Simulation summary

GaGe2Sb (I-42d) / r2SCAN / volume of the conventional unit cell 416.4 Å³ / number of formula units Z 4 / volume per atom 26.03 Å³
Pd2AgCu3 (P4/mmm) / PBEsol / volume of the unit cell 79.80 Å³ / number of atoms in the cell 6
Ir₂RhZn (I4̄m2) / r2SCAN / unit cell volume 110.6 Å³ / number of formula units Z 2 / volume per atom 13.83 Å³
SnCd2S2Se (I4mm) / r2SCAN / unit cell volume (Z = 2) 270.2 Å³
half-Heusler TiPdGe / OFR2 / cell volume V 204.3 Å³ / number of atoms in the cell 12
high quartz (silica) / PBEsol / conventional cell volume 124.6 Å³ / number of atoms in the cell 9
Sc₆AlGaN₂ (Fm3̄m) / LDA / conventional cell volume 642.9 Å³ / number of atoms in the cell 40 / volume per atom 16.07 Å³
ScTiIr (P-62m) / r2SCAN / unit cell volume (Z = 3) 162.7 Å³ / volume per atom 18.08 Å³
Mg3FeInN4 (P-42m) / r2SCAN / cell volume (Z = 1) 126.2 Å³
Na₂TiTeO₆ (R3) / r2SCAN / unit-cell volume (hexagonal axes, Z = 3) 370.8 Å³
HfB₂O₅ (P4/nbm) / r2SCAN / cell volume V (Z = 2) 159.5 Å³
CeRuAsO (P4/nmm) / r2SCAN / conventional cell volume (8 atoms) 137.4 Å³
Sr₃Li₂Mg₂P₄ (P3̄m1) / r2SCAN+SOC / unit-cell volume (Z = 1) 249.3 Å³
La₄PSe₃ (I4/mmm) / r2SCAN+D3(BJ)-ATM / cell volume V (16 atoms) 447.3 Å³
YNi2Au3 (P-3m1) / r2SCAN / unit cell volume (Z = 1) 100.7 Å³
PdNiAu₂Sn₄ (P3̄m1) / MACE-MPA-0 (machine-learned potential) / volume of the unit cell 170.3 Å³ / number of atoms in the cell 8